r²SCAN+rVV10 gives O<sub>3</sub>Pb<sub>2</sub> (space group No. 14) a formation energy of -1.15 eV/atom. When it is measured, the formation enthalpy is -491.7 kJ/mol (298 K).